| crystal | space group | theory | remark | result |
|---|---|---|---|---|
| Cr3Se8 | R-3, rhombohedral | DFT (r2SCAN) | - | volume of the unit cell (hexagonal axes, Z = 3) 690.4 Å³ |
| Co8Fe4AlSi3 | Pm-3m, cubic | r2SCAN-L | - | volume of the unit cell (Z = 1) 177.9 Å³; volume per atom 11.12 Å³ |
| hexagonal Li2O2 | P6_3/mmc, hexagonal | DFT (r2SCAN) | - | volume of the unit cell (Z = 2) 63.68 Å³; volume per atom 7.960 Å³ |
| La4InGaN2 | P-6m2 | BEEF-vdW | - | volume of the unit cell 203.1 Å³; number of atoms in the cell 8 |
| Si | C2/m, monoclinic | Tersoff (force field) | - | volume of the unit cell 337.1 Å³; number of atoms in the cell 16; volume per atom 21.07 Å³ |
| MgZn(O2)2 | P2/m, monoclinic | DFT (r2SCAN) | - | volume of the unit cell 58.20 Å³; number of formula units Z 1 |
| WSe3 | P4/nmm | DFT (PBE) | doubtful | volume of the unit cell 298.1 Å³; number of atoms in the cell 8 |
| V2W2Os | I4/mmm | DFT (PBEsol) | - | volume of the unit cell (Z = 2) 141.7 Å³ |